Br3PbRb [Pnma]; r²SCAN+rVV10; conventional cell volume: 692.6 Å³; number of formula units Z: 4
Al2SeS [R3m]; PET-MAD-S 1.6+D3(BJ) (machine-learned potential); conventional cell volume (hexagonal axes, 12 atoms): 279.3 Å³
BNaO8Si3 [P-1]; r²SCAN+D4; conventional cell volume: 290.7 Å³; number of formula units Z: 2
Ag2K3 [C2/c]; revTPSS; conventional cell volume (20 atoms): 767.0 Å³
Bi2Ca2Te5 [P-3m1]; r²SCAN+rVV10; conventional cell volume: 316.4 Å³; number of atoms in the cell: 9
Al3MoRu4 [I4/mmm]; PBEsol; conventional cell volume (Z = 2): 216.2 Å³
In3N4Y [P-43m]; r2SCAN; conventional cell volume: 129.9 Å³; number of atoms in the cell: 8; volume per atom: 16.24 Å³
AgAs3Ge2 [Imm2]; HSE06; conventional cell volume: 287.6 Å³; number of formula units Z: 2
ZnBe3Te4 [P-43m]; r²SCAN+rVV10; conventional cell volume (Z = 1): 190.5 Å³
ordered GaSb0.75P0.25 [P-43m]; optB88-vdW; conventional cell volume: 223.2 Å³; number of atoms in the cell: 8
InAl3P3As [Pmm2]; r²SCAN+D3(BJ); conventional cell volume: 176.3 Å³; number of formula units Z: 1
AsSSc [P4/nmm]; r2SCAN; conventional cell volume: 108.6 Å³; number of formula units Z: 2